DFT results

TiZn₂ (P6₃/mmc) by revPBE -> total magnetic moment per formula unit 1.27 μB
SrFe₂As₂ (strontium iron arsenide) (I4/mmm) by r2SCAN+rVV10 -> total magnetic moment per formula unit 0.00 μB
PdPtNi₈ (P4/m) by AM05 (remark: another spin order may be lower) -> total magnetic moment per formula unit 5.93 μB
SbF₄ (C2) by r2SCAN+D4 -> total magnetic moment per formula unit 0.00 μB
Pd₂Cu₃Hg₄In (P4/mmm) by PBEsol -> total magnetic moment per formula unit 0.00 μB
RbCoC₄O₄ (C2/c) by r2SCAN -> total magnetic moment per formula unit 0.00 μB
PtGaAl (F-43m) by PBEsol -> total magnetic moment per formula unit 0.00 μB
TmLi₂In (Fm-3m) by r2SCAN+rVV10 (remark: another spin order may be lower) -> total magnetic moment per formula unit 1.62 μB
V3AlN (Cmcm) by r2SCAN -> total magnetic moment per formula unit 0.00 μB
BiHgO₂Cl (P2₁/m) by r2SCAN+rVV10 -> total magnetic moment per formula unit 0.00 μB
KPuSiSe₄ (P-1) by r2SCAN+rVV10 -> total magnetic moment per formula unit 5.00 μB
AlSi₃O₂N₄H (Amm2) by r2SCAN -> total magnetic moment per formula unit 0.00 μB